Simulation summary

Q: What does DFT (r2SCAN) give for HfNbMo2C4 [Cmmm]?
A: The average volume per atom is 11.0 Å³ per atom.